Computed values

Ag2Al3La [P6/mmm] was studied in LDA, where its volume per atom equals 18.8 Å3/atom. Within r²SCAN, Al2TiV [I4/mmm] is found to have a volume per atom of 15.3 Å3/atom. Ba2O8Sn3 [C2/m] was studied in r²SCAN, where its volume per atom equals 16.2 Å3/atom. Within r²SCAN, AgAl2Ta [P4/mmm] is found to have a volume per atom of 16.4 Å3/atom. As2O13Zr4 [C2] was studied in r²SCAN, where its volume per atom equals 14.4 Å3/atom. Within r2SCAN+D4, CaHOF [R3m] (+0.8% biaxial strain in the (0001) plane) is found to have a volume per atom of 13.7 Å3/atom. O4SnZr [Cmmm] was studied in r²SCAN, where its volume per atom equals 12.5 Å3/atom. BaAgO2 [P4/mmm] was studied in GGA-PBEsol, where its volume per atom equals 16.3 Å3/atom.